First-principles data

Formula	Space group	Functional	K_0 [GPa]
MgCa2Na4Ge2N6	No. 12	r²SCAN	86
Ac4N2Te2S	No. 12	r2SCAN+rVV10	53